[r2SCAN+U shifted to the HSE06 gap] WO5P [C2/c, #15]: calculated onset energy in excess of the band gap Eg = 0.33 eV, energy at which direct absorption first reaches 10 per micrometre = 3.44 eV, absorption coefficient at 589 nm from direct transitions = 2.0 per μm, ideal solar conversion efficiency of a 0.5 micron thick PV cell without phonon-assisted absorption = 18.9 %
[r2SCAN shifted to the HSE06 gap] Sc2BiTl3S6 [C2/m, #12]: calculated onset energy in excess of the band gap Eg = 0.96 eV, energy at which direct absorption first reaches 10 per micrometre = 2.68 eV, absorption coefficient at 589 nm from direct transitions = 0.00 per μm, ideal solar conversion efficiency of a 0.5 micron thick PV cell without phonon-assisted absorption = 8.9 %
[r2SCAN+rVV10 shifted to the HSE06 gap] Tl2RbSF [P21/m, #11]: calculated onset energy in excess of the band gap Eg = 0.61 eV, energy at which direct absorption first reaches 10 per micrometre = 2.68 eV, absorption coefficient at 589 nm from direct transitions = 0.00 per μm, ideal solar conversion efficiency of a 0.5 micron thick PV cell without phonon-assisted absorption = 8.9 %
[r2SCAN+rVV10 shifted to the HSE06 gap] AuNa2Sb [Cmcm, #63]: calculated onset energy in excess of the band gap Eg = 0.36 eV, energy at which direct absorption first reaches 10 per micrometre = 1.13 eV, absorption coefficient at 589 nm from direct transitions = 34 per μm, ideal solar conversion efficiency of a 0.5 micron thick PV cell without phonon-assisted absorption = 18.2 %
[r2SCAN+rVV10 shifted to the HSE06 gap] InCdSbTe [R3m, #160]: calculated onset energy in excess of the band gap Eg = 0.08 eV, energy at which direct absorption first reaches 10 per micrometre = 2.00 eV, absorption coefficient at 589 nm from direct transitions = 11 per μm, ideal solar conversion efficiency of a 0.5 micron thick PV cell without phonon-assisted absorption = 24.6 %
[r2SCAN+rVV10 shifted to the HSE06 gap] Tl2Te3 [Cc, #9]: calculated onset energy in excess of the band gap Eg = 0.48 eV, energy at which direct absorption first reaches 10 per micrometre = 1.32 eV, absorption coefficient at 589 nm from direct transitions = 49 per μm, ideal solar conversion efficiency of a 0.5 micron thick PV cell without phonon-assisted absorption = 16.1 %
[r2SCAN shifted to the HSE06 gap] Pt2BiLiO4 [P4/nmm, #129]: calculated onset energy in excess of the band gap Eg = 0.81 eV, energy at which direct absorption first reaches 10 per micrometre = 2.42 eV, absorption coefficient at 589 nm from direct transitions = 2.0 per μm, ideal solar conversion efficiency of a 0.5 micron thick PV cell without phonon-assisted absorption = 11.1 %
[r2SCAN shifted to the HSE06 gap] TaLaN3 [Cm, #8]: calculated onset energy in excess of the band gap Eg = 0.09 eV, energy at which direct absorption first reaches 10 per micrometre = 2.74 eV, absorption coefficient at 589 nm from direct transitions = 0.00 per μm, ideal solar conversion efficiency of a 0.5 micron thick PV cell without phonon-assisted absorption = 13.2 %
[r2SCAN shifted to the HSE06 gap+SOC] InBi3Te6 [Cmc21, #36]: calculated onset energy in excess of the band gap Eg = 0.15 eV, energy at which direct absorption first reaches 10 per micrometre = 0.79 eV, absorption coefficient at 589 nm from direct transitions = 63 per μm, ideal solar conversion efficiency of a 0.5 micron thick PV cell without phonon-assisted absorption = 5.8 %
[r2SCAN+rVV10 shifted to the HSE06 gap] C9H10EuN3O9 [P-1, #2]: calculated onset energy in excess of the band gap Eg = 0.08 eV, energy at which direct absorption first reaches 10 per micrometre = 5.64 eV, absorption coefficient at 589 nm from direct transitions = 0.00 per μm, ideal solar conversion efficiency of a 0.5 micron thick PV cell without phonon-assisted absorption = 9.7 %
[r2SCAN+U shifted to the HSE06 gap] Co2Ba3O8 [R-3m, #166]: calculated onset energy in excess of the band gap Eg = 0.08 eV, energy at which direct absorption first reaches 10 per micrometre = 2.84 eV, absorption coefficient at 589 nm from direct transitions = 0.00 per μm, ideal solar conversion efficiency of a 0.5 micron thick PV cell without phonon-assisted absorption = 7.7 %
[r2SCAN shifted to the HSE06 gap] GdLaN2 [R-3m, #166]: calculated onset energy in excess of the band gap Eg = 0.02 eV, energy at which direct absorption first reaches 10 per micrometre = 1.08 eV, absorption coefficient at 589 nm from direct transitions = 19 per μm, ideal solar conversion efficiency of a 0.5 micron thick PV cell without phonon-assisted absorption = 29.6 %
[r2SCAN+U shifted to the HSE06 gap] Sr2InWO6 [P21/c]: calculated onset energy in excess of the band gap Eg = 0.30 eV, energy at which direct absorption first reaches 10 per micrometre = 4.49 eV, absorption coefficient at 589 nm from direct transitions = 2.8 per μm, ideal solar conversion efficiency of a 0.5 micron thick PV cell without phonon-assisted absorption = 13.2 %
[r2SCAN+rVV10 shifted to the HSE06 gap] SrNaAs [Pnma, #62]: calculated onset energy in excess of the band gap Eg = 0.11 eV, energy at which direct absorption first reaches 10 per micrometre = 2.40 eV, absorption coefficient at 589 nm from direct transitions = 3.1 per μm, ideal solar conversion efficiency of a 0.5 micron thick PV cell without phonon-assisted absorption = 24.6 %
[r2SCAN+rVV10 shifted to the HSE06 gap] SnTiCl6 [C2/m, #12]: calculated onset energy in excess of the band gap Eg = 0.05 eV, energy at which direct absorption first reaches 10 per micrometre = 1.80 eV, ideal solar conversion efficiency of a 0.5 micron thick PV cell without phonon-assisted absorption = 27.4 %
[r2SCAN shifted to the HSE06 gap+SOC] Cd2PAt [I-42d, #122]: calculated onset energy in excess of the band gap Eg = 0.12 eV, energy at which direct absorption first reaches 10 per micrometre = 2.56 eV, absorption coefficient at 589 nm from direct transitions = 6.0 per μm, ideal solar conversion efficiency of a 0.5 micron thick PV cell without phonon-assisted absorption = 29.3 %
[r2SCAN+rVV10 shifted to the HSE06 gap] AsTeS3 [P21/c, #14]: calculated onset energy in excess of the band gap Eg = 0.04 eV, energy at which direct absorption first reaches 10 per micrometre = 0.92 eV, absorption coefficient at 589 nm from direct transitions = 19 per μm, ideal solar conversion efficiency of a 0.5 micron thick PV cell without phonon-assisted absorption = 10.9 %
[r2SCAN+rVV10 shifted to the HSE06 gap] Pa2RbSbS8 [Cm, #8]: calculated onset energy in excess of the band gap Eg = 0.03 eV, energy at which direct absorption first reaches 10 per micrometre = 1.97 eV, ideal solar conversion efficiency of a 0.5 micron thick PV cell without phonon-assisted absorption = 26.3 %
[r2SCAN shifted to the HSE06 gap] Cu4Dy4K2Se9 [C2/m, #12] (remark: 4f levels left out): calculated onset energy in excess of the band gap Eg = 1.04 eV, energy at which direct absorption first reaches 10 per micrometre = 2.99 eV, absorption coefficient at 589 nm from direct transitions = 0.58 per μm, ideal solar conversion efficiency of a 0.5 micron thick PV cell without phonon-assisted absorption = 10.9 %
[r2SCAN+U shifted to the HSE06 gap] Cr10SrO15 [Cmce, #64]: calculated onset energy in excess of the band gap Eg = 0.08 eV, energy at which direct absorption first reaches 10 per micrometre = 1.15 eV, ideal solar conversion efficiency of a 0.5 micron thick PV cell without phonon-assisted absorption = 27.8 %
[r2SCAN+rVV10 shifted to the HSE06 gap] CuP4S3Br [Cmce, #64]: calculated onset energy in excess of the band gap Eg = 0.31 eV, energy at which direct absorption first reaches 10 per micrometre = 3.72 eV, absorption coefficient at 589 nm from direct transitions = 0.00 per μm, ideal solar conversion efficiency of a 0.5 micron thick PV cell without phonon-assisted absorption = 5.0 %
[r2SCAN+rVV10 shifted to the HSE06 gap] PaLiKS3 [P21/m, #11]: calculated onset energy in excess of the band gap Eg = 0.05 eV, energy at which direct absorption first reaches 10 per micrometre = 2.33 eV, absorption coefficient at 589 nm from direct transitions = 0.00 per μm, ideal solar conversion efficiency of a 0.5 micron thick PV cell without phonon-assisted absorption = 17.2 %
[r2SCAN shifted to the HSE06 gap] IrZnSr2O6 [I4/m, #87]: calculated onset energy in excess of the band gap Eg = 0.42 eV, energy at which direct absorption first reaches 10 per micrometre = 2.38 eV, absorption coefficient at 589 nm from direct transitions = 0.72 per μm, ideal solar conversion efficiency of a 0.5 micron thick PV cell without phonon-assisted absorption = 15.4 %
[r2SCAN shifted to the HSE06 gap] IrBiSb [P21/c]: calculated onset energy in excess of the band gap Eg = 0.45 eV, energy at which direct absorption first reaches 10 per micrometre = 1.02 eV, absorption coefficient at 589 nm from direct transitions = 45 per μm, ideal solar conversion efficiency of a 0.5 micron thick PV cell without phonon-assisted absorption = 1.8 %
[r2SCAN+rVV10 shifted to the HSE06 gap] SiS [Cmc21, #36]: calculated onset energy in excess of the band gap Eg = 0.14 eV, energy at which direct absorption first reaches 10 per micrometre = 4.23 eV, ideal solar conversion efficiency of a 0.5 micron thick PV cell without phonon-assisted absorption = 24.5 %
[r2SCAN+U shifted to the HSE06 gap] Cs2CoU3O12 [R-3m]: calculated onset energy in excess of the band gap Eg = 0.07 eV, energy at which direct absorption first reaches 10 per micrometre = 2.66 eV, absorption coefficient at 589 nm from direct transitions = 0.00 per μm, ideal solar conversion efficiency of a 0.5 micron thick PV cell without phonon-assisted absorption = 14.9 %
[r2SCAN+rVV10 shifted to the HSE06 gap] Ac2CeRb3Te6 [C2/m, #12]: calculated onset energy in excess of the band gap Eg = 1.31 eV, energy at which direct absorption first reaches 10 per micrometre = 4.23 eV, absorption coefficient at 589 nm from direct transitions = 0.00 per μm, ideal solar conversion efficiency of a 0.5 micron thick PV cell without phonon-assisted absorption = 1.1 %
[r2SCAN+rVV10 shifted to the HSE06 gap] AuCsP2S7 [C2/c, #15]: calculated onset energy in excess of the band gap Eg = 0.12 eV, energy at which direct absorption first reaches 10 per micrometre = 2.76 eV, absorption coefficient at 589 nm from direct transitions = 0.00 per μm, ideal solar conversion efficiency of a 0.5 micron thick PV cell without phonon-assisted absorption = 11.4 %
[r2SCAN+rVV10 shifted to the HSE06 gap] In2Te5(I) [Cc, #9]: calculated onset energy in excess of the band gap Eg = 0.36 eV, energy at which direct absorption first reaches 10 per micrometre = 1.89 eV, absorption coefficient at 589 nm from direct transitions = 30 per μm, ideal solar conversion efficiency of a 0.5 micron thick PV cell without phonon-assisted absorption = 21.7 %
[r2SCAN+rVV10 shifted to the HSE06 gap] AlKCs2P2 [Ibam, #72]: calculated onset energy in excess of the band gap Eg = 0.14 eV, energy at which direct absorption first reaches 10 per micrometre = 2.62 eV, absorption coefficient at 589 nm from direct transitions = 1.2 per μm, ideal solar conversion efficiency of a 0.5 micron thick PV cell without phonon-assisted absorption = 19.5 %
[r2SCAN+rVV10 shifted to the HSE06 gap] Ba3TeSe2 [P-3m1]: calculated onset energy in excess of the band gap Eg = 0.35 eV, energy at which direct absorption first reaches 10 per micrometre = 3.06 eV, absorption coefficient at 589 nm from direct transitions = 0.00 per μm, ideal solar conversion efficiency of a 0.5 micron thick PV cell without phonon-assisted absorption = 6.6 %
[r2SCAN shifted to the HSE06 gap] ZnCu2GeSe2S2 [Pmn21, #31]: calculated onset energy in excess of the band gap Eg = 0.15 eV, energy at which direct absorption first reaches 10 per micrometre = 2.37 eV, absorption coefficient at 589 nm from direct transitions = 5.4 per μm, ideal solar conversion efficiency of a 0.5 micron thick PV cell without phonon-assisted absorption = 28.5 %